Computed values

tetragonal La14CSb8O7 in P4bm was studied in r2SCAN+rVV10, where its average partial charge on lanthanum by Bader partitioning equals 1.78 e, its average partial charge on carbon by Bader partitioning equals -1.86 e, its average partial charge on antimony by Bader partitioning equals -1.67 e and its average partial charge on oxygen by Bader partitioning equals -1.38 e.

Within r²SCAN, rhombohedral La6CoIrPt2 intermetallic in R3 is found to have an average partial charge on lanthanum by Bader partitioning of 1.24 e, an average partial charge on cobalt by Bader partitioning of -1.60 e, an average partial charge on iridium by Bader partitioning of -1.99 e and an average partial charge on platinum by Bader partitioning of -1.92 e.

Within r²SCAN, triclinic Zr13Pt2 intermetallic in P-1 is found to have an average partial charge on zirconium by Bader partitioning of 0.37 e and an average partial charge on platinum by Bader partitioning of -2.40 e.

tetragonal La3AgGa2 intermetallic in P4/mmm was studied in r²SCAN, where its average partial charge on lanthanum by Bader partitioning equals 1.21 e, its average partial charge on silver by Bader partitioning equals -1.09 e and its average partial charge on gallium by Bader partitioning equals -1.27 e.

Within r2SCAN+rVV10, monoclinic ruthenium copper antimonide RuCuSb6 in C2/m is found to have an average partial charge on ruthenium by Bader partitioning of -0.50 e, an average partial charge on copper by Bader partitioning of -0.11 e and an average partial charge on antimony by Bader partitioning of 0.10 e.

Within r2SCAN+rVV10, Cs3RbCl4 in Cmmm is found to have an average partial charge on cesium by Bader partitioning of 0.85 e, an average partial charge on rubidium by Bader partitioning of 0.86 e and an average partial charge on chlorine by Bader partitioning of -0.85 e.

monoclinic Sr3I5Br in P2/m was studied in r2SCAN+rVV10, where its average partial charge on strontium by Bader partitioning equals 1.57 e, its average partial charge on iodine by Bader partitioning equals -0.78 e and its average partial charge on bromine by Bader partitioning equals -0.81 e.

Within r²SCAN, tetragonal NiRuIr2 intermetallic in P4/mmm is found to have an average partial charge on nickel by Bader partitioning of 0.28 e, an average partial charge on ruthenium by Bader partitioning of 0.31 e and an average partial charge on iridium by Bader partitioning of -0.30 e.